Simulation summary

Task: estimate the DFT (LDA) result for C$_6$H$_2$B$_2$Cl$_2$O$_4$ (space group P$\bar{1}$).
Answer: volume of the unit cell 188.9 Å³ and number of atoms in the cell 16

Q: What does DFT-r2SCAN give for RaTe2 (space group C2/c)?
A: The volume of the unit cell is 534.8 Å³, the number of atoms in the cell is 12 and the volume per atom is 44.56 Å³.

Q: What does DFT-r2SCAN give for cubic perovskite F$_3$MgTl?
A: The volume of the unit cell is 67.95 Å³ and the number of atoms in the cell is 5.

Task: estimate the PET-MAD-S 1.6 (machine-learned potential) result for cinnabar-type HgTe.
Answer: volume of the unit cell (Z = 3) 200.0 Å³

Task: estimate the SevenNet-l3i5 (machine-learned potential) result for BaO$_6$PtRu (space group P312).
Answer: volume of the unit cell (9 atoms) 139.6 Å³

Task: estimate the r2SCAN+rVV10 result for Al$_2$CdP$_4$Si (space group Pc).
Answer: volume of the unit cell 331.7 Å³, number of formula units Z 2 and volume per atom 20.73 Å³

Task: estimate the CAM-B3LYP result for RbAuF6 (space group R-3m).
Answer: volume of the unit cell (hexagonal axes) 405.5 Å³ and number of formula units Z 3

Q: What does DFT-PBEsol give for Sr3SnH2 (space group Cmcm)?
A: The volume of the unit cell is 626.3 Å³, the number of formula units Z is 4 and the volume per atom is 26.10 Å³.

Q: What does r2SCAN+rVV10 give for InK$_4$NaS$_4$ (space group I222)?
A: The volume of the unit cell is 576.0 Å³ and the number of formula units Z is 2.

Task: estimate the r2SCAN+D3(BJ)+SOC result for Mg$_7$Sn (space group Fm$\bar{3}$m).
Answer: volume of the unit cell 705.1 Å³ and number of atoms in the cell 32

Task: estimate the DFT-r2SCAN result for Fe$_3$MnV$_4$ (space group P$\bar{4}$m2).
Answer: volume of the unit cell 100.4 Å³ and number of formula units Z 1

Q: What does DFT-r2SCAN give for CeHRhSi (space group P4/nmm)?
A: The volume of the unit cell is 128.1 Å³, the number of formula units Z is 2 and the volume per atom is 16.01 Å³.